r2SCAN+rVV10 gives Nb8NiPTe8 in #18 a highest plasma frequency of 3.04 eV and a ratio of the highest to the middle plasma frequency of 5.7.